PET-OMat-S (machine-learned potential) gives Zr12Al5InN6 (space group P-62m) a unit cell volume of 402.4 Å³, a number of formula units Z of 1 and a volume per atom of 16.77 Å³.
r2SCAN+D3(BJ) predicts that Hf₃S₂Se₂Te₂ (space group P3m1, trigonal) has a unit cell volume of 234.3 Å³ and a number of atoms in the cell of 9.
r2SCAN+rVV10 gives VCr₂C₂ (space group Cmcm, orthorhombic) a unit cell volume of 190.6 Å³, a number of atoms in the cell of 20 and a volume per atom of 9.530 Å³.
r2SCAN predicts that Mg₅RhPd₅Pb (space group P4/mmm, tetragonal) has a unit cell volume of 389.3 Å³, a number of atoms in the cell of 24 and a volume per atom of 16.22 Å³.
r2SCAN+D3(BJ) gives orange HgI₂ (space group I4₁/amd, tetragonal) a unit cell volume of 1970 Å³ and a number of atoms in the cell of 48.
optB86b-vdW predicts that LaCu₂Ni₃ (space group P6/mmm, hexagonal) has a unit cell volume of 87.24 Å³, a number of formula units Z of 1 and a volume per atom of 14.54 Å³.
r2SCAN predicts that MgZrCuZn (space group F4̄3m, cubic) has a unit cell volume of 266.6 Å³ and a number of atoms in the cell of 16.
r2SCAN+D3 predicts that NaMnF3 (space group Pnma) has a unit cell volume of 248.2 Å³ and a number of formula units Z of 4.